DFT results

MACE-MPA-0 (machine-learned potential) gives Ge₃Si (space group No. 122) a conventional cell volume of 359.5 Å³, a number of formula units Z of 4 and a volume per atom of 22.47 Å³.
DFT (r2SCAN) predicts that In6SbAs5 (space group P3m1) has a cell volume of 355.4 Å³ and a number of formula units Z of 1.
SevenNet-0 (machine-learned potential) predicts that Zn₇AuPt₂ (space group No. 156) has a volume of the unit cell (10 atoms) of 170.3 Å³.
PET-OMat-S (machine-learned potential) predicts that VPt4 (space group C2/m) has a cell volume (Z = 2) of 150.5 Å³.
LAK gives InB₃N₄ (space group No. 215) a unit cell volume (Z = 1) of 66.00 Å³ and a volume per atom of 8.250 Å³.
optB86b-vdW gives VNbMoP3 (space group R3) a volume of the unit cell (hexagonal axes, 18 atoms) of 263.0 Å³.
DFT (LDA) predicts that GeTe (space group F-43m) has a unit-cell volume of 285.5 Å³ and a number of formula units Z of 4.
DFT (r2SCAN) gives ZnLiCa₂Ba₂ (space group No. 38) a volume of the conventional unit cell (12 atoms) of 493.3 Å³.
DFT (r2SCAN) predicts that Y3N2F3 (space group R-3m) has a unit cell volume (hexagonal axes) of 341.0 Å³, a number of atoms in the cell of 24 and a volume per atom of 14.21 Å³.
DFT (r2SCAN) gives Ni₃Th₇ (space group No. 186) a volume of the conventional unit cell (Z = 2) of 518.0 Å³ and a volume per atom of 25.90 Å³.
DFT-PBEsol gives ordered Ge₀.₂Si₀.₈ (space group No. 44) a unit cell volume (20 atoms) of 410.5 Å³ and a volume per atom of 20.53 Å³.
DFT (r2SCAN) predicts that ZnCdMg₁₄O₁₆ (space group No. 123) has a unit cell volume of 307.8 Å³ and a number of formula units Z of 1.
PET-OMat-S (machine-learned potential) predicts that GaCuSi (space group No. 129) has a unit cell volume of 96.64 Å³, a number of atoms in the cell of 6 and a volume per atom of 16.11 Å³.
vdW-DF-C09 gives Pb3SiSe (space group Imma) a conventional cell volume of 607.6 Å³ and a number of atoms in the cell of 20.
PET-MAD-S 1.6 (machine-learned potential) predicts that A15 Ti3Ir (space group Pm-3n) has a unit-cell volume (8 atoms) of 125.2 Å³.
DFT (r2SCAN) gives Pt₂MnSc (space group No. 139) a unit cell volume (Z = 2) of 129.0 Å³ and a volume per atom of 16.12 Å³.
r²SCAN+rVV10 gives WZrSe₂Te₂ (space group No. 10) a cell volume of 151.0 Å³ and a number of formula units Z of 1.
DFT-PBEsol predicts that BaHgO2 (space group R-3m) has a conventional cell volume (hexagonal axes) of 280.2 Å³ and a number of formula units Z of 3.
DFT (r2SCAN) gives SnRh₂Ca₂ (space group No. 127) a unit cell volume of 215.1 Å³, a number of formula units Z of 2 and a volume per atom of 21.51 Å³.
DFT-PBEsol gives WFe4 (space group I4/mmm) a cell volume V of 119.0 Å³ and a number of atoms in the cell of 10.
DFT-PBE gives Sn₄SiC₃ (space group No. 25) a conventional cell volume (8 atoms) of 153.6 Å³ and a volume per atom of 19.20 Å³.
HISS+SOC predicts that GaZr₂ (space group No. 140) has a volume of the conventional unit cell (Z = 4) of 244.4 Å³.
MACE-MPA-0 (machine-learned potential) gives Ti₂LaKO₆ (space group No. 44) a volume of the unit cell of 243.3 Å³ and a number of atoms in the cell of 20.
mBEEF predicts that ScY₂GaN₄ (space group No. 8) has a cell volume V of 205.8 Å³ and a number of formula units Z of 2.
DFT (r2SCAN) gives Ga₂Mg₃Ca₂ (space group No. 12) a unit-cell volume (Z = 2) of 342.6 Å³.
r²SCAN+rVV10 predicts that Hf₂InTe₄ (space group No. 10) has a unit cell volume of 222.7 Å³ and a number of atoms in the cell of 7.
DFT (r2SCAN) predicts that TcYSi₂ (space group No. 63) has a volume of the unit cell of 292.5 Å³, a number of formula units Z of 4 and a volume per atom of 18.28 Å³.
RPBE predicts that EuKPSe₄ (space group No. 11) has a unit cell volume (Z = 2) of 467.2 Å³.
DFT (r2SCAN) gives Zn₂STe (space group No. 156) a volume of the conventional unit cell of 287.2 Å³ and a number of formula units Z of 3.
rSCAN gives Ga₃In₂Sb₃N₈ (space group No. 6) a volume of the conventional unit cell of 239.6 Å³ and a number of atoms in the cell of 16.
DFT (r2SCAN) predicts that Al₂Cu₃Mg (space group No. 123) has a unit cell volume (Z = 1) of 81.72 Å³.
PET-OMat-S+D3(BJ) (machine-learned potential) predicts that wurtzite-stannite ZnAg₂SiS₄ has a cell volume V of 326.0 Å³ and a number of formula units Z of 2.